First-principles data

crystal & symmetry & case & functional & average volume per atom [Å³ per atom] \\
\hline
ordered Cd0.2Zn0.8Se & R3m & (0001)-plane biaxial strain: -2.25% & r²SCAN+D3(BJ) & 22.8 \\